a learned potential, on slabs that it relaxed and DFT didn't run on Ti3NbN5 (space group Cmcm) finished: mean surface energy γ of the equilibrium morphology (slabs relaxed by ML force field, not by DFT) = 1.42 J m⁻², surface area share of the dominant form in the equilibrium morphology (slabs relaxed by ML potential, not DFT) = 39 %, flatness of the Wulff polyhedron based on surface slabs relaxed only with a machine-learned force field = 1.23, elongation of the equilibrium crystal shape from slabs relaxed with a machine-learned potential rather than DFT = 1.16, Wulff shape sphericity (MLIP-relaxed slabs, no DFT relaxation) = 0.80
a learned potential, on slabs that it relaxed and DFT didn't run on perovskite LaYO3 finished: mean surface energy γ of the equilibrium morphology (slabs relaxed by ML force field, not by DFT) = 1.32 J m⁻², surface area share of the dominant form in the equilibrium morphology (slabs relaxed by ML potential, not DFT) = 60 %, flatness of the Wulff polyhedron based on surface slabs relaxed only with a machine-learned force field = 1.01, elongation of the equilibrium crystal shape from slabs relaxed with a machine-learned potential rather than DFT = 1.03, Wulff shape sphericity (MLIP-relaxed slabs, no DFT relaxation) = 0.93